First-principles data

Within DFT-HSE06, the complex formed by a C-on-Si antisite defect and a C-on-Si antisite defect in 3C-SiC (remark: shallow levels aren't counted) is found to have a highest stable charge of 2 e and a lowest stable charge of 0 e.
Within DFT-HSE06, the complex formed by a Fe dopant on a Ga site and a Mg dopant on a Ga site in monoclinic Ga₂O₃ (remark: shallow levels aren't counted) is found to have a highest stable charge of 1 e and a lowest stable charge of -1 e.
Within DFT-HSE06, an O dopant on a F site in fluorite CaF₂ (remark: the host may rearrange around O_F(+2); shallow levels aren't counted) is found to have a highest stable charge of 2 e.
N on O's site next to Sc on Zr's site in monoclinic ZrO2 (P21/c) was studied in DFT-HSE06 (remark: N_O–Sc_Zr(+4) may not be converged; shallow levels aren't counted), where its highest stable charge equals 4 e.
Within DFT-HSE06, the complex formed by a Sc dopant on an Al site and the N self-interstitial in AlN (remark: shallow levels aren't counted) is found to have a highest stable charge of 2 e and a lowest stable charge of -3 e.